First-principles data

According to SG4, kesterite SnZnCu2S4 (-2.4% uniaxial strain along [110]) has an energy relative to the unstrained cell of 3.008 meV/atom and a uniaxial stress, positive in tension of -1.981 GPa.